{"formula": "Na₆Cd₂O₂(O₂)₃", "sg": "R3m", "xc": "r2SCAN+rVV10", "magnetic moment [μB per formula unit]": 0.00}
{"formula": "Ca₃Al₂O₆", "sg": "R3", "xc": "r²SCAN", "magnetic moment [μB per formula unit]": 0.00}